Task: estimate the r²SCAN+rVV10 result for amorphous Hf0.36Al0.35Zr0.29O0.95N0.58 (remark: a learned potential made the glass; this method failed its lab check; its conductivities tend to be low).
Answer: Allen–Feldman κ at 100 K 0.394 W/mK, Allen–Feldman κ at 150 K 0.561 W/mK, Allen–Feldman κ at 200 K 0.691 W/mK, Allen–Feldman κ at 250 K 0.788 W/mK, Allen–Feldman κ at 400 K 0.951 W/mK and Allen–Feldman κ at 500 K 1.00 W/mK

Task: estimate the r²SCAN+rVV10 result for amorphous B74N26 (2.911 g/cc) (remark: a learned potential made the glass; this method failed its lab check; its conductivities tend to be low).
Answer: Allen–Feldman κ at 100 K 0.492 W/mK, Allen–Feldman κ at 150 K 0.935 W/mK, Allen–Feldman κ at 200 K 1.37 W/mK, Allen–Feldman κ at 250 K 1.74 W/mK, Allen–Feldman κ at 400 K 2.48 W/mK and Allen–Feldman κ at 500 K 2.75 W/mK

Q: What does r²SCAN+rVV10 give for amorphous SnO2-Al2O3-In2O3 (molar ratio 62.1:19.3:18.6) (remark: a learned potential made the glass; this method failed its lab check; its conductivities tend to be low)?
A: The Allen–Feldman κ at 600 K is 0.948 W/mK.

Task: estimate the r²SCAN+rVV10 result for amorphous La2O3-Ta2O5-GeO2 (molar ratio 33.1:24.4:42.5) (remark: a learned potential made the glass; this method failed its lab check; its conductivities tend to be low).
Answer: Allen–Feldman κ at 100 K 0.356 W/mK, Allen–Feldman κ at 150 K 0.464 W/mK, Allen–Feldman κ at 200 K 0.540 W/mK, Allen–Feldman κ at 250 K 0.594 W/mK, Allen–Feldman κ at 400 K 0.682 W/mK and Allen–Feldman κ at 500 K 0.710 W/mK

Q: What does r²SCAN+rVV10 give for amorphous SiO2-ZnO-Al2O3 (molar ratio 67:26.6:6.4) (remark: a learned potential made the glass; this method failed its lab check; its conductivities tend to be low)?
A: The Allen–Feldman κ at 100 K is 0.417 W/mK, the Allen–Feldman κ at 150 K is 0.565 W/mK, the Allen–Feldman κ at 200 K is 0.667 W/mK, the Allen–Feldman κ at 250 K is 0.739 W/mK, the Allen–Feldman κ at 400 K is 0.868 W/mK and the Allen–Feldman κ at 500 K is 0.914 W/mK.

Q: What does r²SCAN+rVV10 give for amorphous Ta2O5-Nb2O5-Y2O3 (molar ratio 60:30:10) (remark: a learned potential made the glass; this method failed its lab check; its conductivities tend to be low)?
A: The Allen–Feldman κ at 100 K is 0.351 W/mK, the Allen–Feldman κ at 150 K is 0.472 W/mK, the Allen–Feldman κ at 200 K is 0.558 W/mK, the Allen–Feldman κ at 250 K is 0.620 W/mK, the Allen–Feldman κ at 400 K is 0.727 W/mK and the Allen–Feldman κ at 500 K is 0.762 W/mK.

Task: estimate the r²SCAN+rVV10 result for amorphous Te33S26Se26As15 (remark: a learned potential made the glass; this method failed its lab check; its conductivities tend to be low).
Answer: Allen–Feldman κ at 600 K 0.139 W/mK

Task: estimate the r²SCAN+rVV10 result for amorphous SiO2-SnO2-Ga2O3-In2O3 (molar ratio 38.2:34.4:14.6:12.7) (remark: a learned potential made the glass; this method failed its lab check; its conductivities tend to be low).
Answer: Allen–Feldman κ at 100 K 0.385 W/mK, Allen–Feldman κ at 150 K 0.504 W/mK, Allen–Feldman κ at 200 K 0.583 W/mK, Allen–Feldman κ at 250 K 0.638 W/mK, Allen–Feldman κ at 400 K 0.725 W/mK and Allen–Feldman κ at 500 K 0.754 W/mK

Q: What does r²SCAN+rVV10 give for amorphous Ga2O3-ZnO-In2O3 (39.4 mol% Ga2O3 and 18.1 mol% In2O3, balance ZnO) (remark: a learned potential made the glass; this method failed its lab check; its conductivities tend to be low)?
A: The Allen–Feldman κ at 100 K is 0.461 W/mK, the Allen–Feldman κ at 150 K is 0.601 W/mK, the Allen–Feldman κ at 200 K is 0.695 W/mK, the Allen–Feldman κ at 250 K is 0.759 W/mK, the Allen–Feldman κ at 400 K is 0.858 W/mK and the Allen–Feldman κ at 500 K is 0.888 W/mK.

Q: What does r²SCAN+rVV10 give for amorphous Sb53Se33Ge14 (remark: a learned potential made the glass; this method failed its lab check; its conductivities tend to be low)?
A: The Allen–Feldman κ at 100 K is 0.147 W/mK, the Allen–Feldman κ at 150 K is 0.153 W/mK, the Allen–Feldman κ at 200 K is 0.156 W/mK, the Allen–Feldman κ at 250 K is 0.157 W/mK, the Allen–Feldman κ at 400 K is 0.159 W/mK and the Allen–Feldman κ at 500 K is 0.159 W/mK.

Task: estimate the r²SCAN+rVV10 result for amorphous Se48As24Ga14Sb14 (remark: a learned potential made the glass; this method failed its lab check; its conductivities tend to be low).
Answer: Allen–Feldman κ at 600 K 0.170 W/mK

Q: What does r²SCAN+rVV10 give for amorphous SiO2-MgO (molar ratio 85:15) (remark: a learned potential made the glass; this method failed its lab check; its conductivities tend to be low)?
A: The Allen–Feldman κ at 600 K is 1.12 W/mK.

Task: estimate the r²SCAN+rVV10 result for amorphous Ge35S33Sb32 (remark: a learned potential made the glass; this method failed its lab check; its conductivities tend to be low).
Answer: Allen–Feldman κ at 600 K 0.181 W/mK

Task: estimate the r²SCAN+rVV10 result for amorphous SiO1.85N0.1 (remark: a learned potential made the glass; the cells have voids; this method failed its lab check; its conductivities tend to be low).
Answer: Allen–Feldman κ at 100 K 0.456 W/mK, Allen–Feldman κ at 150 K 0.647 W/mK, Allen–Feldman κ at 200 K 0.783 W/mK, Allen–Feldman κ at 250 K 0.882 W/mK, Allen–Feldman κ at 400 K 1.06 W/mK and Allen–Feldman κ at 500 K 1.12 W/mK

Q: What does r²SCAN+rVV10 give for amorphous SnO2-Ga2O3-In2O3-ZnO (molar ratio 71.8:10.6:7.1:10.6) (remark: a learned potential made the glass; this method failed its lab check; its conductivities tend to be low)?
A: The Allen–Feldman κ at 600 K is 0.944 W/mK.

Task: estimate the r²SCAN+rVV10 result for amorphous Se82Sb11S7 (remark: a learned potential made the glass; this method failed its lab check; its conductivities tend to be low).
Answer: Allen–Feldman κ at 600 K 0.133 W/mK